Calculated properties

[r2SCAN] Cs3(B12H12)Br (R-3m): unsigned quadrupole coupling constant (QCC) of Br = 5.76 MHz, Br NQR frequency ν_NQR (highest line) = 2.88 MHz
[r2SCAN] Ti3Ru2Sn3 (P-62m): unsigned quadrupole coupling constant (QCC) of Ru = 26.7 MHz, Ru NQR frequency ν_NQR (highest line) = 8.02 MHz, EFG V_zz (Sn) = -13.0 ×10²¹ V/m², asymmetry parameter of the electric field gradient at Sn = 0.53
[r2SCAN] Sr2Zn3AlSn4 (P-4m2): unsigned quadrupole coupling constant (QCC) of Al = 5.03 MHz, Al NQR frequency ν_NQR (highest line) = 1.51 MHz
[r²SCAN+rVV10] BaLaAg2Sb2 (P-3m1): unsigned quadrupole coupling constant (QCC) of Sb = 156 MHz, Sb NQR frequency ν_NQR (highest line) = 46.7 MHz
[r2SCAN] CaNiCuGa2 (I-4m2): unsigned quadrupole coupling constant (QCC) of Ni = 1.55 MHz, Ni NQR frequency ν_NQR (highest line) = 0.777 MHz, EFG V_zz (Cu) = 1.83 ×10²¹ V/m², asymmetry parameter of the electric field gradient at Cu = 0.00, unsigned quadrupole coupling constant (QCC) of Cu = 9.73 MHz, Cu NQR frequency ν_NQR (highest line) = 4.86 MHz
[r²SCAN+rVV10] C14H14ClNO4 (Cc): unsigned quadrupole coupling constant (QCC) of Cl = 67.8 MHz, Cl NQR frequency ν_NQR (highest line) = 34.0 MHz
[r²SCAN+rVV10] CsRb2LaI6 (R3): unsigned quadrupole coupling constant (QCC) of La = 3.88 MHz, La NQR frequency ν_NQR (highest line) = 0.831 MHz
[r2SCAN] Ca2LaAg2Al7 (R-3m): unsigned quadrupole coupling constant (QCC) of La = 37.8 MHz, La NQR frequency ν_NQR (highest line) = 8.09 MHz, EFG V_zz (Ag) = -4.20 ×10²¹ V/m², asymmetry parameter of the electric field gradient at Ag = 0.00
[r²SCAN+U] CaNiGe2O6 (P21/c): unsigned quadrupole coupling constant (QCC) of Ni = 16.7 MHz, Ni NQR frequency ν_NQR (highest line) = 8.94 MHz
[r2SCAN] Rb2Nb(IO3)6 (R-3): unsigned quadrupole coupling constant (QCC) of Nb = 86.8 MHz, Nb NQR frequency ν_NQR (highest line) = 13.9 MHz, EFG V_zz (I) = -58.0 ×10²¹ V/m², asymmetry parameter of the electric field gradient at I = 0.48, unsigned quadrupole coupling constant (QCC) of I = 965 MHz, I NQR frequency ν_NQR (highest line) = 278 MHz
[r2SCAN] ScMgGa4 (Immm): unsigned quadrupole coupling constant (QCC) of Mg = 7.20 MHz, Mg NQR frequency ν_NQR (highest line) = 2.12 MHz, EFG V_zz (Ga) = 4.23 ×10²¹ V/m², asymmetry parameter of the electric field gradient at Ga = 0.23, unsigned quadrupole coupling constant (QCC) of Ga = 17.5 MHz, Ga NQR frequency ν_NQR (highest line) = 8.82 MHz
[r²SCAN+rVV10] CuTa2Se5 (Cmcm): unsigned quadrupole coupling constant (QCC) of Ta = 1361 MHz, Ta NQR frequency ν_NQR (highest line) = 277 MHz
[r²SCAN+rVV10] Rb2K2CdSb2 (R-3m): unsigned quadrupole coupling constant (QCC) of K = 3.94 MHz, K NQR frequency ν_NQR (highest line) = 1.97 MHz, EFG V_zz (Cd) = -27.8 ×10²¹ V/m², asymmetry parameter of the electric field gradient at Cd = 0.00, EFG V_zz (Sb) = 16.6 ×10²¹ V/m², asymmetry parameter of the electric field gradient at Sb = 0.00
[r2SCAN] TiTa2Ru5B2 (P4/mbm): unsigned quadrupole coupling constant (QCC) of Ta = 590 MHz, Ta NQR frequency ν_NQR (highest line) = 120 MHz, EFG V_zz (B) = -0.14 ×10²¹ V/m², asymmetry parameter of the electric field gradient at B = 0.90, unsigned quadrupole coupling constant (QCC) of B = 0.133 MHz, B NQR frequency ν_NQR (highest line) = 0.075 MHz
[r2SCAN] La2MgFeC (P4/mmm): unsigned quadrupole coupling constant (QCC) of Mg = 3.30 MHz, Mg NQR frequency ν_NQR (highest line) = 0.990 MHz, EFG V_zz (Fe) = -12.1 ×10²¹ V/m², asymmetry parameter of the electric field gradient at Fe = 0.00, EFG V_zz (C) = -2.54 ×10²¹ V/m², asymmetry parameter of the electric field gradient at C = 0.00
[r2SCAN] HfZrMoAu (P4mm): unsigned quadrupole coupling constant (QCC) of Zr = 14.2 MHz, Zr NQR frequency ν_NQR (highest line) = 4.26 MHz, EFG V_zz (Mo) = 10.7 ×10²¹ V/m², asymmetry parameter of the electric field gradient at Mo = 0.00, unsigned quadrupole coupling constant (QCC) of Mo = 5.70 MHz, Mo NQR frequency ν_NQR (highest line) = 1.71 MHz
[r2SCAN] Ti3V3Pt2 (R32): unsigned quadrupole coupling constant (QCC) of V = 3.08 MHz, V NQR frequency ν_NQR (highest line) = 0.659 MHz
[r2SCAN] Ba3LaHf2O9 (P-3m1): unsigned quadrupole coupling constant (QCC) of Hf = 149 MHz, Hf NQR frequency ν_NQR (highest line) = 32.0 MHz
[r2SCAN] Sc2MnZnC (P4/mmm): unsigned quadrupole coupling constant (QCC) of Mn = 124 MHz, Mn NQR frequency ν_NQR (highest line) = 37.3 MHz, EFG V_zz (Zn) = -0.91 ×10²¹ V/m², asymmetry parameter of the electric field gradient at Zn = 0.00, unsigned quadrupole coupling constant (QCC) of Zn = 2.70 MHz, Zn NQR frequency ν_NQR (highest line) = 0.809 MHz
[r2SCAN] Ca4InO5 (I4/m): unsigned quadrupole coupling constant (QCC) of In = 60.3 MHz, In NQR frequency ν_NQR (highest line) = 10.0 MHz
[r2SCAN] orthorhombic ZnSb (Pbca): unsigned quadrupole coupling constant (QCC) of Sb = 265 MHz, Sb NQR frequency ν_NQR (highest line) = 75.5 MHz
[r²SCAN+rVV10] BaMnSbF (P4/nmm): unsigned quadrupole coupling constant (QCC) of Mn = 8.92 MHz, Mn NQR frequency ν_NQR (highest line) = 2.67 MHz, EFG V_zz (Sb) = -3.46 ×10²¹ V/m², asymmetry parameter of the electric field gradient at Sb = 0.00, unsigned quadrupole coupling constant (QCC) of Sb = 45.4 MHz, Sb NQR frequency ν_NQR (highest line) = 13.6 MHz
[r2SCAN] Sr2ScNpS6 (P21/c): unsigned quadrupole coupling constant (QCC) of Sc = 6.21 MHz, Sc NQR frequency ν_NQR (highest line) = 1.30 MHz
[r2SCAN] HfV6Ge6 (P6/mmm): unsigned quadrupole coupling constant (QCC) of V = 7.86 MHz, V NQR frequency ν_NQR (highest line) = 1.60 MHz
[r2SCAN] ZrGa (Cmcm): unsigned quadrupole coupling constant (QCC) of Ga = 10.3 MHz, Ga NQR frequency ν_NQR (highest line) = 5.88 MHz
[r2SCAN] Er4Ni2InGe4 (C2/m): unsigned quadrupole coupling constant (QCC) of In = 141 MHz, In NQR frequency ν_NQR (highest line) = 23.1 MHz
[r2SCAN] Sr2Pt5Ga4 (Fmmm): unsigned quadrupole coupling constant (QCC) of Ga = 37.7 MHz, Ga NQR frequency ν_NQR (highest line) = 19.8 MHz
[r²SCAN+rVV10] C8H7NS (P21): unsigned quadrupole coupling constant (QCC) of S = 42.3 MHz, S NQR frequency ν_NQR (highest line) = 23.3 MHz
[r2SCAN] BiTiTeO6 (P-31c): unsigned quadrupole coupling constant (QCC) of Ti = 6.89 MHz, Ti NQR frequency ν_NQR (highest line) = 1.48 MHz, EFG V_zz (Te) = 2.08 ×10²¹ V/m², asymmetry parameter of the electric field gradient at Te = 0.00, EFG V_zz (O) = 8.52 ×10²¹ V/m², asymmetry parameter of the electric field gradient at O = 0.63
[r2SCAN] ScPt5Sb (P4/mmm): unsigned quadrupole coupling constant (QCC) of Sb = 10.1 MHz, Sb NQR frequency ν_NQR (highest line) = 3.03 MHz
[r2SCAN] LaScPt2Ga (I-4m2): unsigned quadrupole coupling constant (QCC) of Sc = 9.99 MHz, Sc NQR frequency ν_NQR (highest line) = 2.14 MHz, EFG V_zz (Ga) = 1.04 ×10²¹ V/m², asymmetry parameter of the electric field gradient at Ga = 0.00, unsigned quadrupole coupling constant (QCC) of Ga = 4.29 MHz, Ga NQR frequency ν_NQR (highest line) = 2.14 MHz